Computed values

| Formula | Symmetry | Theory | Result |
|---|---|---|---|
| lanthanum gold scandium oxide (LaAu2ScO4) | C2/m, monoclinic | SevenNet-l3i5 (machine-learned potential) | unit cell volume (16 atoms) 271.1 Å³ |
| HgZnGe2Sb4 | I-4, tetragonal | r²SCAN+rVV10 | unit cell volume 471.8 Å³; number of formula units Z 2; volume per atom 29.49 Å³ |